DFT results

Within r2SCAN, Pd2Al (Cmc21) is found to have a density of 8.864 g/cm³, a mean distance to the nearest neighbour of 2.531 Å, a lattice constant a of 2.886 Å, a lattice constant b of 9.397 Å, a lattice constant c of 6.626 Å and a mean distance from the Pd site to its first shell of neighbours of 2.728 Å. In experiments on Pd2Al (Pnma), the density is 9.339 g/cm³ (X-ray).

Within r2SCAN+rVV10, CaMg2P2 (P-3m1) is found to have a density of 2.35 g/cm³, an energy above competing phases of -114 meV/atom and a cohesive energy of 3.74 eV/atom.